optB88-vdW run on SnVH3 [Cmcm] (remark: another spin order may be lower) finished: net moment per formula unit = 1.50 μB
r²SCAN+U run on manganese iron oxide Mn₁₃Fe₃O₃₂ [No. 12] finished: net moment per formula unit = 45.00 μB
optPBE-vdW run on CuAlF6 [P3] (remark: another spin order may be lower) finished: net moment per formula unit = 0.67 μB
r²SCAN+U run on NiMn2ReO6 [R3] finished: net moment per formula unit = 9.0 μB
r2SCAN meta-GGA run on scandium indium telluride ScInTe₃ [No. 160] finished: net moment per formula unit = 0.00 μB
GGA-PBEsol run on NbFe2 [Fd-3m] finished: net moment per formula unit = 1.65 μB
r2SCAN meta-GGA run on intermetallic MnPt₆Cu [No. 225] finished: net moment per formula unit = 0.00 μB
r2SCAN meta-GGA run on intermetallic MnFeCoRh [No. 216] finished: net moment per formula unit = 9.05 μB
r²SCAN+U run on nickel tungsten oxide Ni₂WO₆ [No. 136] finished: net moment per formula unit = 0.00 μB
HSE06 hybrid DFT run on barium vanadium oxide BaV₆O₁₁ [No. 194] finished: net moment per formula unit = 10.00 μB
HSE06 hybrid DFT run on Cu2GeS3 [Imm2] finished: net moment per formula unit = 0.00 μB
r2SCAN meta-GGA run on La5MgRe3O16 [P-1] finished: net moment per formula unit = 0.00 μB
HSE06 hybrid DFT run on neodymium palladium germanide NdPdGe₂ [No. 63] (remark: another spin order may be lower) finished: net moment per formula unit = 3.12 μB
GGA-PBE run on potassium iron chloride K₂FeCl₆ [No. 225] finished: net moment per formula unit = 2.00 μB
r2SCAN meta-GGA run on Ce3Pd4Si4 [Immm] (remark: the magnetic order is undecided) finished: net moment per formula unit = 0.00 μB
r²SCAN+rVV10 run on As₂Se₃ [No. 164] finished: net moment per formula unit = 0.00 μB
DFT-LDA run on BaFe₂P₂O₈ [No. 148] (remark: other calculations of this phase find no net moment) finished: net moment per formula unit = 8.00 μB
r2SCAN meta-GGA run on chromium zinc phosphide CrZnP [No. 62] finished: net moment per formula unit = 0.00 μB
B3LYP run on A15 Nb₃Pb finished: net moment per formula unit = 0.71 μB
r²SCAN+rVV10 run on rhodium arsenide RhAs₄ [No. 166] finished: net moment per formula unit = 0.00 μB
r2SCAN meta-GGA run on NiCu₂AgAuAl₂ [No. 129] finished: net moment per formula unit = 0.00 μB
r²SCAN+rVV10 run on Te6BrCl2 [Cm] finished: net moment per formula unit = 0.00 μB
HSE06 hybrid DFT run on magnesium beryllium fluoride MgBeF₄ [No. 141] finished: net moment per formula unit = 0.00 μB
r2SCAN meta-GGA run on MnCo2NiGa4 [R-3m] finished: net moment per formula unit = 5.63 μB
r2SCAN meta-GGA run on Tl2MoBr5I [I4mm] (remark: another spin order may be lower) finished: net moment per formula unit = 2.00 μB
r2SCAN meta-GGA run on intermetallic BaCaPb [No. 62] finished: net moment per formula unit = 0.00 μB
r2SCAN meta-GGA run on thorium iridium boride ThIr₃B₂ [No. 191] (remark: the magnetic order is undecided) finished: net moment per formula unit = 0.00 μB
HSE06 hybrid DFT run on praseodymium titanium oxide Pr₂Ti₂O₇ [No. 227] (remark: 4f moments left out) finished: net moment per formula unit = 0.00 μB
r²SCAN+U run on MnGeF₆ [No. 225] finished: net moment per formula unit = 0.00 μB
GGA-PBEsol run on intermetallic MnCo₂Cu₄Pt [No. 42] (remark: another spin order may be lower) finished: net moment per formula unit = 7.35 μB
r2SCAN meta-GGA run on tin germanide SnGe [No. 216] finished: net moment per formula unit = 0.00 μB
PBE+U run on Co2CrF6 [P42/mnm] finished: net moment per formula unit = 0.00 μB